Calculations on Mn2Fe3Ga3 (C2/m, monoclinic) with r²SCAN yield a conventional cell volume (16 atoms) of 210.1 Å³.

Calculations on B3 AlP with PBEsol yield a cell volume of 163.8 Å³, a number of atoms in the cell of 8 and a volume per atom of 20.47 Å³.

Calculations on Zr13Nb3N16 (P-6m2, hexagonal) with r²SCAN yield a unit cell volume (Z = 1) of 377.6 Å³.

With PET-MAD-S 1.6 (machine-learned potential), we obtain for Ta3Mo3Pt2 (R32, rhombohedral) a conventional cell volume (hexagonal axes) of 390.5 Å³ and a number of atoms in the cell of 24.

With r²SCAN, we obtain for Co2RhSe4 (P-1, triclinic) a unit-cell volume (7 atoms) of 122.9 Å³.

With r²SCAN, we obtain for LaAlTa2O8 (Imm2, orthorhombic) a cell volume V (Z = 2) of 315.8 Å³.

With revPBE, we obtain for Mo2C (Pbcn, orthorhombic) a cell volume V (12 atoms) of 151.6 Å³ and a volume per atom of 12.63 Å³.

Calculations on KNiW2O8 (P-3m1, trigonal) with PBE+U yield a unit-cell volume of 214.1 Å³ and a number of atoms in the cell of 12.